Calculated properties

Task: estimate the r2SCAN result for Na2CaPbO4 in P2/c.
Answer: energy above the lowest-energy combination of other phases 10 meV atom⁻¹

Q: What does r2SCAN+D4 give for Lu(OH)$_3$ in P6$_3$?
A: The energy above the lowest-energy combination of other phases is 27 meV atom⁻¹.